DFT results

Ti3O3N2 in Cmcm
functional: r2SCAN
electron effective mass: 1.10 mₑ

vanadia in P2_1/c
functional: r2SCAN+rVV10
electron effective mass: 1.60 mₑ

C10H24N2O4 in C2/m
functional: r2SCAN+rVV10
electron effective mass: 6.60 mₑ

SrMgNH in R3m
functional: r2SCAN
electron effective mass: 0.52 mₑ

C9H8N2S in P4_3
functional: r2SCAN+rVV10
electron effective mass: 7.20 mₑ

Na3Pu2SbSe6 in C2/m
functional: r2SCAN+rVV10
electron effective mass: 10.00 mₑ

LiAg3HfTe4 in P-43m
functional: r2SCAN+rVV10
electron effective mass: 1.10 mₑ

AgTa2F11 in Ibam
functional: r2SCAN
electron effective mass: 5.20 mₑ

C30H32N2O8 in P-1
functional: r2SCAN+rVV10
electron effective mass: 44.00 mₑ

CO2 in P42/mnm
functional: r2SCAN+rVV10
electron effective mass: 0.70 mₑ

C12H21NO in P21
functional: r2SCAN+rVV10
electron effective mass: 2.90 mₑ

MnGaAlSe4 in I-4
functional: r2SCAN+rVV10
electron effective mass: 1.40 mₑ

K2AgPuCl8 in P2/m
functional: r2SCAN+rVV10
electron effective mass: 1.60 mₑ

Na2SrCaMg2Si2N6 in C2
functional: r2SCAN
electron effective mass: 0.38 mₑ

K3LaNd2O6 in C2/m
functional: r2SCAN
electron effective mass: 0.76 mₑ

Na4SrSi2Te6 in C2
functional: r2SCAN+rVV10
electron effective mass: 0.53 mₑ